{"formula": "C8H8ClNO2", "sg": "P21", "xc": "r2SCAN+rVV10", "EFG V_zz (N) [×10²¹ V/m²]": -7.72, "electric field gradient asymmetry η at the nitrogen nucleus": 0.36, "N NQCC (absolute value) [MHz]": 3.82, "max. NQR freq. (N) [MHz]": 3.20, "EFG V_zz (Cl) [×10²¹ V/m²]": 35.0, "electric field gradient asymmetry η at the chlorine nucleus": 0.05}
{"formula": "NbWFe2Co8", "sg": "#115", "xc": "MACE-MPA-0 (machine-learned potential)", "heat of formation [eV atom⁻¹]": 0.0}
{"formula": "Si7C", "sg": "P-43m", "xc": "DFT-HSE06", "computed minimum direct band gap [eV]": 0.56, "D_calc [g/cc]": 2.52, "decomposition energy ΔE_d (compound minus competing phases) [meV atom⁻¹]": 265}
{"formula": "Cd5Cu", "sg": "P4/mmm", "xc": "DFT-PBEsol", "V/N [A^3/atom]": 19}
{"formula": "monoclinic lanthanum tantalate", "case": "Ta-on-La antisite, in the growth that favours it most", "xc": "r2SCAN with HSE06 band edges", "remark": "further charges may be stable", "formation energy at the VBM for charge state +2 [eV]": -6.53, "formation energy at the VBM for charge state +1 [eV]": -2.23}
{"formula": "Cu2GaBTeSe3", "sg": "P1", "xc": "DFT-HSE06", "computed band gap [eV]": 1.9}
{"formula": "Sr2AgSn2", "sg": "C2/m", "xc": "DFT-r2SCAN", "interband ε_2 averaged over 800–2500 nm": 10}
{"formula": "Mg2Si2As3P", "sg": "#5", "case": "Ni-for-Mg substitution", "xc": "r2SCAN with HSE06 band edges", "(+1/0) CTL above the VBM [eV]": 0.20, "(+1/0) CTL below the CBM [eV]": 1.63, "(0/−1) CTL above the VBM [eV]": 1.15, "(0/−1) CTL below the CBM [eV]": 0.68}
{"formula": "HgMnTe2", "sg": "#160", "xc": "r2SCAN+rVV10", "intensity reflection coefficient at 450 nm [%]": 44, "intensity reflection coefficient at 550 nm [%]": 42, "intensity reflection coefficient at 633 nm [%]": 47, "intensity reflection coefficient at 650 nm [%]": 48}
{"formula": "Mg4SSe2Te", "sg": "#160", "xc": "DFT-HSE06", "V/N [A^3/atom]": 27}
{"formula": "Sr4SnSe5", "sg": "#79", "xc": "r2SCAN+rVV10", "shear modulus G [GPa]": 27.7, "elastic modulus (E) [GPa]": 68.9, "Poisson coefficient": 0.24, "D_calc [g/cc]": 4.78, "bulk modulus B [GPa]": 44.9, "A^U": 1.1}
{"formula": "inverse Heusler Fe2RhGe", "xc": "DFT-r2SCAN", "C_abs/V of a small sphere in water (400–700 nm) [μm²/μm³]": 16, "C_abs/V of a small sphere in water (700–1350 nm) [μm²/μm³]": 5.1}
{"formula": "InBP2", "sg": "#156", "xc": "DFT-PBEsol", "density of states within about 0.2 eV of the Fermi energy [states/eV per atom]": 0.170}
{"formula": "Pd2CrO6 (01-1) surface", "sg": "#2", "case": "outermost layer 3 O, subsurface Pd2Cr", "xc": "r2SCAN+rVV10", "change in distance of the outermost O atoms from the slab midplane on relaxation [Å]": 0.01}
{"formula": "V3O4F2", "sg": "#31", "xc": "r2SCAN+U shifted to the HSE06 gap", "refractive index in the long-wavelength limit": 2.74, "ε_∞": 7.53, "refractive index at a wavelength of 589 nm": 2.83, "optical anisotropy Δn in the long-wavelength limit": 0.298, "birefringence Δn at 589 nm": 0.845, "photon energy at which the direct absorption coefficient reaches 1 μm⁻¹ [eV]": 1.69}
{"formula": "magnesia (MgO)", "sg": "#72", "case": "at 600 K", "xc": "DFT-r2SCAN", "median mean free path (MFP) of heat-conducting phonons [nm]": 32, "thermal-conductivity-weighted median phonon group velocity [km/s]": 5.1, "τ_median of heat-conducting phonons [ps]": 5.7}
{"formula": "FrAuS2", "sg": "#63", "xc": "DFT-HSE06", "computed minimum direct band gap [eV]": 2.41, "bandgap calculated with spin–orbit coupling (SOC) [eV]": 2.07, "computed smallest same-k valence-to-conduction gap with SOC [eV]": 2.42}
{"formula": "Nb2W3Mo2", "sg": "R-3m", "case": "(0001) surface, ending in Mo over W", "xc": "DFT-r2SCAN", "E_vac − E_F [eV]": 4.0}
{"formula": "L12 NbRu3", "case": "-0.8% biaxial strain in the (111) plane", "xc": "DFT-r2SCAN", "lowest zone-centre optic mode frequency (negative when imaginary) [cm-1]": 137.2}
{"formula": "RbNa2GaI4", "sg": "#10", "xc": "r2SCAN+rVV10", "energy above hull (E_hull) [meV atom⁻¹]": 79, "cohesive energy [eV atom⁻¹]": 2.70, "D_calc [g/cc]": 3.96, "formation energy per atom including spin-orbit coupling [eV atom⁻¹]": -1.189}
{"formula": "Ge3Te2Se", "sg": "#164", "xc": "r2SCAN+SOC", "remark": "The undoped crystal's own electrons and holes change the coefficient by 10 μV/K or more up to 10¹⁸ per cm³ at 300 K, up to 10¹⁹ at 600 K and up to 10²⁰ at 900 K, and the second set's often at heavier doping and lower temperature too. Those values hang on the gap, and on giving electrons and holes the same relaxation time. r2SCAN usually makes a gap too narrow. HSE06 gives these bands a gap of 0.29 eV", "undoped electrical conductivity over relaxation time at 300 K [×10¹⁸ per Ω m s]": 0.58, "undoped electrical conductivity over relaxation time at 600 K [×10¹⁸ per Ω m s]": 3.6, "undoped electrical conductivity over relaxation time at 900 K [×10¹⁸ per Ω m s]": 10}
{"formula": "PuIr3B2", "sg": "#191", "case": "+1.6% biaxial strain in the (0001) plane", "xc": "DFT-r2SCAN", "remark": "doubtful", "lowest zone-centre optic mode frequency (negative when imaginary) [cm-1]": 77.51}
{"formula": "SrY4Se5", "sg": "#166", "xc": "r2SCAN+rVV10", "heat of formation [eV atom⁻¹]": -2.1}
{"formula": "Hf4AgIn", "sg": "Cmmm", "xc": "DFT-r2SCAN", "shear modulus G [GPa]": 42.0, "elastic modulus (E) [GPa]": 111, "Poisson coefficient": 0.32, "D_calc [g/cc]": 12.2, "bulk modulus B [GPa]": 105, "A^U": 3.2}